Computed values

compound; space group; theory; result
RuO2; P42/mnm; DFT (PBEsol); "volume of the conventional unit cell (6 atoms) 61.68 Å³; volume per atom 10.28 Å³"
Al4P2AsSb; Pm, no. 6; r2SCAN meta-GGA; "unit cell volume 185.5 Å³; number of formula units Z 1"
CaIn2O4; Fd-3m, no. 227; r2SCAN meta-GGA; "cell volume (Z = 8) 798.6 Å³; volume per atom 14.26 Å³"
TlNbOBr4; C2, no. 5; r2SCAN+rVV10; "cell volume V (Z = 2) 378.4 Å³; volume per atom 27.03 Å³"
CrMn2Ni; P4/mmm, no. 123; PET-OMat-S (machine-learned potential); unit cell volume (Z = 1) 48.70 Å³
Y15SnSi16; Cmm2, no. 35; r2SCAN meta-GGA; cell volume V (64 atoms) 1391 Å³
Ga5AlAs4Sb2; Pmm2, no. 25; DFT-LDA; "volume of the unit cell 288.2 Å³; number of formula units Z 1"
ZrGeSiN4; Cm; optB88-vdW; unit-cell volume (28 atoms) 320.4 Å³
Ba3Sn4Ge2; C2/m, no. 12; r2SCAN meta-GGA; "volume of the conventional unit cell 599.9 Å³; number of formula units Z 2"
LiPb2Br5; I4/mcm; r2SCAN+rVV10; "unit cell volume (Z = 4) 1044 Å³; volume per atom 32.61 Å³"
LuCr6Ge6; P6/mmm, no. 191; DFT (PBE); unit-cell volume (13 atoms) 185.8 Å³
KGaSiO4; P63, no. 173; DFT-LDA; cell volume (14 atoms) 195.9 Å³
GeTa3C3Sn; R3m; PET-OMAD-S (machine-learned potential); "unit cell volume (hexagonal axes) 383.6 Å³; number of formula units Z 3"
RuAl3; P63/mmc, no. 194; DFT (PBEsol); conventional cell volume (8 atoms) 121.5 Å³
HfTi4InGaC3; R3m, no. 160; r2SCAN meta-GGA; volume of the unit cell (hexagonal axes, Z = 3) 421.8 Å³
Mn4Cu2AlGe; I4mm, no. 107; r2SCAN meta-GGA; "volume of the unit cell (Z = 2) 214.7 Å³; volume per atom 13.42 Å³"
POBr; P4/nmm, no. 129; SevenNet-0+D3(BJ) (machine-learned potential); "unit cell volume 94.05 Å³; number of formula units Z 2"
Sr2Ca2Cr3O10; I4/mmm, no. 139; PBE+U; "volume of the unit cell 405.6 Å³; number of atoms in the cell 34"
HgCd3As2I3; Pbca, no. 61; HSE06 hybrid DFT; volume of the conventional unit cell (72 atoms) 2335 Å³
AgCuAl2S4; I-42m, no. 121; HSE06 hybrid DFT; "unit cell volume 319.0 Å³; number of formula units Z 2"
Ge7Sn; Amm2, no. 38; MACE-MPA-0 (machine-learned potential); "unit cell volume 396.3 Å³; number of formula units Z 2"
La2Ni3Zn; Fmmm, no. 69; revTPSS; "volume of the conventional unit cell 928.8 Å³; number of atoms in the cell 48"
MoCu8; I4/mmm, no. 139; GFN1-xTB (tight binding); unit cell volume (18 atoms) 278.9 Å³
hcp Co; P63/mmc, no. 194; LAK; volume of the conventional unit cell (2 atoms) 22.80 Å³